DFT results

SnPd2RuSc4 (space group R-3m)
functional: r2SCAN
calculated band gap with SOC: 0.00 eV

IrCoLaO6 (space group P312)
functional: r2SCAN+U
splitting between the top valence band and the next same-spin band: 0.00 eV

CuInSe2(110) grown on AlGaAs2(100) [zincblende (110)]
functional: HSE06
remark: not checked against measurements
Ev(CuInSe2) - Ev(AlGaAs2): -0.09 eV
Ec(CuInSe2) - Ec(AlGaAs2): -1.12 eV

IrYB4 (space group I4/mmm)
functional: r2SCAN
unscreened Drude plasma energy: 2.33 eV
minimum unscreened plasma energy over polarizations: 2.18 eV
lowest bulk plasmon energy: 20.83 eV
fraction of incident sunlight absorbed by an opaque specimen: 57 %
T_vis of a 10 nm film: 27 %
spectral width of the indefinite-permittivity range: 0.00 eV

NiRaF4 (space group Cmc21)
functional: r2SCAN+U
antiferromagnetic-to-paramagnetic transition temperature: 58 K
mean-field estimate of the ordering temperature: 143 K
θCW: -149 K
energy width of the spin-wave spectrum: 37 meV
maximum magnon velocity: 16 km/s

Ni4Rh5Cu (space group P4/mmm), on the lattice of Ni4Pt5Cu
functional: PBEsol
calculated band gap: 0.00 eV

monoclinic Ni3Ta
functional: r2SCAN
unscreened Drude plasma energy: 2.76 eV
minimum unscreened plasma energy over polarizations: 2.14 eV
lowest bulk plasmon energy: 16.12 eV
fraction of incident sunlight absorbed by an opaque specimen: 43 %
T_vis of a 10 nm film: 14 %
spectral width of the indefinite-permittivity range: 0.00 eV

In3Au2Pd3 (space group P63/mcm)
functional: r2SCAN
Pd 4d orbital occupancy per atom: 9.4
normalized first moment of the occupied Pd 4d projected density of states about EF: -3.12 eV
Au 5d orbital occupancy per atom: 9.7
normalized first moment of the occupied Au 5d projected density of states about EF: -4.48 eV
In 5s orbital occupancy per atom: 1.2
normalized first moment of the occupied In 5s projected density of states about EF: -5.77 eV